First-principles data

CoPSe (No. 61) | HSE06 + SOC | ni at 900 K: 2e+16 cm⁻³
Ba2SrGa2As4 (C2/m) | r2SCAN + SOC (remark: The undoped crystal's own electrons and holes change the coefficient by 10 μV/K or more up to 10¹⁹ per cm³ at 300 K, up to 10²⁰ at 600 K and up to 10²⁰ at 900 K, and the second set's often at heavier doping and lower temperature too. Those values, of which some even have their sign reversed, hang on the gap, and on giving electrons and holes the same relaxation time. r2SCAN usually makes a gap too narrow. HSE06 gives these bands a gap of 0.44 eV) | ni at 300 K: 8.5e+17 cm⁻³ | ni at 600 K: 1.3e+19 cm⁻³ | ni at 900 K: 4.5e+19 cm⁻³
TlErSe2 (No. 166) | hybrid DFT (HSE06) | ni at 900 K: 2.8e+15 cm⁻³
NaSrAs (No. 189) | HSE06 + SOC | ni at 900 K: 1.6e+15 cm⁻³
ordered In0.5Al0.5P (No. 115) | r2SCAN + SOC | ni at 900 K: 6.9e+14 cm⁻³
ordered Hg0.5Zn0.5S (No. 8) | HSE06 + SOC | ni at 900 K: 2.2e+15 cm⁻³
TlLuS2 (R-3m) | r2SCAN + SOC | ni at 900 K: 3e+16 cm⁻³
Al2GeS (No. 122) | r2SCAN + SOC | ni at 900 K: 1.9e+16 cm⁻³
β-TeI (C2/m) | r2SCAN + SOC (remark: The undoped crystal's own electrons and holes change the coefficient by 10 μV/K or more up to 10¹⁸ per cm³ at 600 K and up to 10¹⁹ at 900 K, and the second set's often at heavier doping and lower temperature too. Those values, of which some even have their sign reversed, hang on the gap, and on giving electrons and holes the same relaxation time. r2SCAN usually makes a gap too narrow) | ni at 600 K: 1e+17 cm⁻³ | ni at 900 K: 2.2e+18 cm⁻³
SrAgP (No. 194) | r2SCAN + SOC (remark: The undoped crystal's own electrons and holes change the coefficient by 10 μV/K or more up to 10¹⁸ per cm³ at 600 K and up to 10¹⁹ at 900 K, and the second set's often at heavier doping and lower temperature too. Those values hang on the gap, and on giving electrons and holes the same relaxation time. r2SCAN usually makes a gap too narrow. HSE06 gives these bands a gap of 0.89 eV) | ni at 300 K: 1.4e+14 cm⁻³ | ni at 600 K: 2e+17 cm⁻³ | ni at 900 K: 3.1e+18 cm⁻³
AuInS (P21/c) | HSE06 + SOC | ni at 900 K: 3e+16 cm⁻³
Ba2MgGa2P4 (C2/m) | HSE06 + SOC | ni at 600 K: 2.4e+16 cm⁻³ | ni at 900 K: 8.6e+17 cm⁻³